DFT results

ordered CuHgSeI0.5Br0.5 in Pmma; HSE06+D3; computed band gap 1.84 eV
HfNbF3 in Pmmm; DFT-r2SCAN; shear modulus 28 GPa; Young's modulus 75 GPa
CrMnPt2 in P4/mmm; DFT-r2SCAN; bulk modulus 189 GPa
Li2PdPt in Pnnm; r2SCAN+rVV10; density 9.73 g/cm³; energy above competing phases -1 meV/atom; cohesive energy 3.94 eV/atom; states at Fermi level 0.31 per eV per atom
YGaAl in P-6m2; DFT (LDA); density 5.31 g/cm³; states at Fermi level 0.37 per eV per atom
LuCu2Si2 in I4/mmm; DFT-PBEsol; resistivity from phonons at 300 K (in the basal plane) 9.149 μΩ cm; resistivity from phonons at 300 K (along c) 10.19 μΩ cm; electron-phonon coupling constant λ 0.192; electrons' mean free path at 300 K 19.48 nm
NiCuAl in P3m1; DFT-PBEsol; elastic constant C13 97.02 GPa; elastic constant C33 306.6 GPa; elastic constant C44 59.02 GPa; Drude plasma energy (mean over directions) 5.949 eV; Drude plasma energy (in the basal plane) 5.447 eV; Drude plasma energy (along c) 6.844 eV
Na2LiNi3O8 in Pm; r2SCAN+U (remark: the magnetic order is undecided); net magnetic moment 0.07 μB per atom
cubic antiperovskite Ca3NSb, ε_[001] = +1.2%, uniaxial; DFT-HSE06; computed band gap 1.09 eV
LiICl2 in R-3m; r2SCAN+D4; density 3.17 g/cm³; energy above competing phases 69 meV/atom
PbGe2Br6 in P-31m; r2SCAN+rVV10; density 4.86 g/cm³; cohesive energy 2.92 eV/atom
HfZr2 in P-62m; DFT-r2SCAN; density 8.64 g/cm³; cohesive energy 5.90 eV/atom; states at Fermi level 0.73 per eV per atom
KScP2S7 in C2; HSEsol; computed least direct gap 3.14 eV; density 2.27 g/cm³; energy above competing phases -18 meV/atom
Au3Cd5 in I4/mcm; r2SCAN+rVV10, from the Fermi surface; mean plasma frequency 5.13 eV
La6OsGa2 in Immm; DFT-r2SCAN; density 7.06 g/cm³; energy above competing phases 49 meV/atom; cohesive energy 4.51 eV/atom; states at Fermi level 0.87 per eV per atom
GeP3 in R-3m; DFT-PBEsol; resistivity at 300 K 24.7 μΩ cm